Compound	Symmetry	Functional	Result
orthorhombic Al1 As3 Ga3 Sb1	Amm2	LDA	unit cell volume 379.2 Å³; number of formula units Z 2
hexagonal Al3 Cu1 Hf3 Ni2	P6̄2m	r²SCAN	unit cell volume (Z = 1) 140.9 Å³
hcp Re	-	GGA-PBEsol	unit cell volume (2 atoms) 29.11 Å³
trigonal Cd2 S3 Zn1	P3m1	CHGNet 0.3.0 (machine-learned potential)	cell volume V 145.1 Å³; number of formula units Z 1
orthorhombic Mo9 Ti2 V1	Immm	GGA-PBEsol	unit cell volume (Z = 2) 361.0 Å³
rhombohedral As3 Ge4 In4 S4 Sb1	R3m	GGA-PBEsol	unit-cell volume (hexagonal axes, 48 atoms) 1212 Å³
orthorhombic Ge1 Ni1 Ta1	Pnma	GGA-PBEsol	unit cell volume 165.9 Å³; number of formula units Z 4
rhombohedral Ce1 I6 In2 Rb1	R3	r2SCAN+U	conventional cell volume (hexagonal axes) 1496 Å³; number of atoms in the cell 30
tetragonal Cd1 Mg1 Pb1 Se4 Zn1	I4̄	vdW-DF2	conventional cell volume 507.4 Å³; number of atoms in the cell 16; volume per atom 31.71 Å³
dimorphite (As4S3)	Pnma	rVV10	cell volume V 736.1 Å³; number of formula units Z 4
orthorhombic H1 K3 O1 S4 W1	Pmn2₁	r2SCAN+rVV10	conventional cell volume 484.6 Å³; number of formula units Z 2
orthorhombic Ni3 Np2 Si5	Ibam	r²SCAN	unit cell volume (40 atoms) 608.0 Å³
Pb4CdTe5	I4/m	GGA-PBEsol	conventional cell volume (20 atoms) 642.8 Å³
PrAlGeH	P4/nmm	r²SCAN	cell volume (Z = 2) 139.7 Å³
LaAl2As3	Cmc21	r²SCAN	cell volume V (24 atoms) 642.7 Å³
cubic In1 Ni4 Sc1	F4̄3m	PBEsol+U	volume of the unit cell (Z = 4) 315.0 Å³